DFT results

[DFT-PBEsol] Hg2MgSTe2 (I-4m2): conventional cell volume (12 atoms) = 371.7 Å³